First-principles data

r²SCAN, with polar phonons by Feynman's polaron run on BiGeSbO6 [P312, trigonal] finished: Fröhlich polaron mass for electrons = 0.620 m_e, large-polaron mass m_pol (holes) = 1.000 m_e
PBEsol, with polar phonons by Feynman's polaron run on scheelite-type BiAsO4 finished: Fröhlich polaron mass for electrons = 0.851 m_e, large-polaron mass m_pol (holes) = 1.869 m_e
r²SCAN, with polar phonons by Feynman's polaron run on LuBi2O4Br [P4/mmm, tetragonal] finished: Fröhlich polaron mass for electrons = 0.335 m_e
r²SCAN+rVV10, with polar phonons by Feynman's polaron run on Hg2GeSe4 [I-4, tetragonal] finished: Fröhlich polaron mass for electrons = 0.097 m_e
r²SCAN, with polar phonons by Feynman's polaron run on ZnPtF6 [R-3, rhombohedral] finished: Fröhlich polaron mass for electrons = 7.778 m_e
r²SCAN run on RbScO2 [P6_3/mmc, hexagonal] finished: Fröhlich polaron mass for electrons = 1.114 m_e, dimensionless Fröhlich parameter α (electrons) = 2.47, large electron polaron binding energy = 172.0 meV, Fröhlich polaron coupling constant αh of valence-band holes = 5.24, Fröhlich polaron binding energy for holes = 376.8 meV, mean longitudinal optical phonon energy ħω_LO = 67 meV
r²SCAN, with polar phonons by Feynman's polaron run on AgZn2GaSe4 [I-4, tetragonal] finished: Fröhlich polaron mass for electrons = 0.113 m_e
r²SCAN+rVV10, with polar phonons by Feynman's polaron run on 2H-PbI2 [P-3m1] finished: Fröhlich polaron mass for electrons = 0.506 m_e, large-polaron mass m_pol (holes) = 1.806 m_e
r²SCAN, with polar phonons by Feynman's polaron run on Ge2O3S [C2] finished: Fröhlich polaron mass for electrons = 0.600 m_e